DFT results

BLYP gives HfGeO4 (space group I41/a) a volume of the conventional unit cell of 264.4 Å³ and a number of formula units Z of 4. PET-MAD-S 1.6 (machine-learned potential) gives Cd2Hg4S3Se3 (space group Cm) a unit cell volume of 663.3 Å³ and a number of atoms in the cell of 24. r2SCAN+U predicts that Pu2O3 (space group Ia-3) has a cell volume of 1352 Å³ and a number of atoms in the cell of 80. r2SCAN+D3(BJ) predicts that Sb4Se4Br3Cl (space group Cm) has a unit cell volume of 708.5 Å³ and a number of atoms in the cell of 24. WC predicts that Ta3TiSi8 (space group C222) has a conventional cell volume (24 atoms) of 342.6 Å³ and a volume per atom of 14.27 Å³. r2SCAN gives Hf3Ti2Pt3C (space group P63/mcm) a unit cell volume of 289.3 Å³, a number of formula units Z of 2 and a volume per atom of 16.07 Å³. r2SCAN+rVV10+SOC gives In3GaP3Sb (space group Amm2) a unit cell volume of 418.1 Å³ and a number of formula units Z of 2. SevenNet-0 (machine-learned potential) gives Ba3HfZr2O9 (space group Cmmm) a volume of the conventional unit cell (Z = 2) of 456.3 Å³.